Calculated properties

r2SCAN+rVV10 gives amorphous Si87Ca13 oxynitride with 53% N (remark: a learned potential made the glass) a density of 2.834 g/cm³, a Young's modulus of 152 GPa, a mean coordination of the cations of 4.31, a mean bond length of 1.843 Å and a formation energy of -1.96 eV/atom.
DFT-r2SCAN gives WNi metallic glass (atomic ratio W:Ni = 74:26) (remark: a learned potential made the glass) a density of 17.0 g/cm³.
DFT-PBEsol gives Eu2PdCuP2 in P-6m2 a density of 7.729 g/cm³, a mean distance to the nearest neighbour of 2.595 Å, a lattice constant a of 4.070 Å, a lattice constant c of 8.025 Å and a mean distance from the Eu site to its 12 nearest neighbours of 3.090 Å.
a learned potential predicts that a-GaGeSe (atomic ratio Ga:Ge:Se = 15:37:48) has a density of 4.733 g/cm³, a number density of 37.88 atoms/nm³ and a mean coordination of 3.23.